With r2SCAN+rVV10 shifted to the HSE06 gap, we obtain for iron(II) thiocyanate in C2/m an onset of direct absorption at 1 per μm of 2.97 eV, a computed onset above band gap of 0.05 eV, an onset of direct absorption at 10 per μm of 3.25 eV, a direct absorption at 589 nm of 0.00 per μm and an efficiency of an ideal solar cell 0.5 μm thick by direct absorption of 4.4 %.